Computed values

compound, space group, functional, result
PbS, P63mc, PBE, unit cell volume (4 atoms) 112.9 Å³; volume per atom 28.22 Å³
orthorhombic LiNiF₄, Cmmm, SevenNet-0 (machine-learned potential), unit cell volume 128.0 Å³; number of formula units Z 2; volume per atom 10.67 Å³